First-principles data

Crystal  Space group  System  Functional  Remark  Result
CdI2-type hafnium diselenide  -  hafnium monovacancy  r2SCAN+rVV10 with HSE06 band edges  -  unpaired electrons (charge +2) 0.00; unpaired electrons (charge 0) 0.00; unpaired electrons (charge -2) 0.00; unpaired electrons (charge -3) 1; unpaired electrons (charge -4) 0.00
tetragonal strontium magnesium molybdate  -  molybdenum monovacancy  r2SCAN with HSE06 band edges  further charges may be stable  unpaired electrons (charge +4) 2; unpaired electrons (charge +3) 1; unpaired electrons (charge +2) 0.00; unpaired electrons (charge -2) 0.00; unpaired electrons (charge -6) 0.00
La3CuSnSe7  P63, No. 173  lanthanum-site zirconium  r2SCAN+rVV10 with HSE06 band edges  -  unpaired electrons (charge +1) 0.00; unpaired electrons (charge 0) 1; unpaired electrons (charge -1) 0.00
LiPrO2  P21/c  C on O's site, site 4e at 0.41 0.24 0.98  r2SCAN with HSE06 band edges  further charges may be stable  unpaired electrons (charge +4) 0.00; unpaired electrons (charge +3) 1; unpaired electrons (charge +2) 2; unpaired electrons (charge 0) 2; unpaired electrons (charge -1) 1; unpaired electrons (charge -2) 0.00
dolomite-type MgSn(BO3)2  -  boron-site silicon  r2SCAN with HSE06 band edges  -  unpaired electrons (charge +1) 0.00; unpaired electrons (charge 0) 1; unpaired electrons (charge -1) 0.00
YAl7N8  Cm  O on N's site, site 4b at 0.03 0.27 0.2  r2SCAN with HSE06 band edges  -  unpaired electrons (charge +1) 0.00; unpaired electrons (charge 0) 1; unpaired electrons (charge -1) 0.00
rubidium hexachloroplatinate  Fm-3m, No. 225  rubidium-site barium  r2SCAN+rVV10 with HSE06 band edges  further charges may be stable  unpaired electrons (charge +1) 0.00; unpaired electrons (charge 0) 1
scandium tantalate  Pnc2, No. 30  native tantalum interstitial  r2SCAN with HSE06 band edges  -  unpaired electrons (charge -1) 0.00
half-Heusler ScPtSb  -  platinum monovacancy  r2SCAN with HSE06 band edges  further charges may be stable  unpaired electrons (charge 0) 0.00; unpaired electrons (charge -1) 1
YBiSe3  P21/m, No. 11  bismuth-site tin  r2SCAN+rVV10 with HSE06 band edges  -  unpaired electrons (charge +1) 0.00; unpaired electrons (charge 0) 1; unpaired electrons (charge -1) 0.00
SrCaF4  R-3m, No. 166  calcium-site lanthanum  r2SCAN with HSE06 band edges  further charges may be stable  unpaired electrons (charge +1) 0.00; unpaired electrons (charge 0) 1
Ta2Pd3Se8  Pbam, No. 55  palladium monovacancy, site 2a: 0 0 0  r2SCAN with HSE06 band edges  -  unpaired electrons (charge +2) 0.00; unpaired electrons (charge +1) 1; unpaired electrons (charge -1) 1
marcasite iron disulfide  Pnnm, No. 58  sulfur-site phosphorus  r2SCAN with HSE06 band edges  further charges may be stable  unpaired electrons (charge 0) 1; unpaired electrons (charge -1) 0.00
double perovskite barium indium niobate  -  niobium-site titanium  r2SCAN with HSE06 band edges  further charges may be stable  unpaired electrons (charge +1) 0.00; unpaired electrons (charge 0) 1; unpaired electrons (charge -1) 0.00
C11H13ClN2O2  P21, No. 4  oxygen monovacancy, site 2a: 0.41 0.95 0.15  r2SCAN+rVV10 with HSE06 band edges  -  unpaired electrons (charge 0) 0.00; unpaired electrons (charge -1) 1
silicon diselenide  I4/mcm, No. 140  silicon-site aluminum  r2SCAN+rVV10 with HSE06 band edges  -  unpaired electrons (charge 0) 1; unpaired electrons (charge -1) 0.00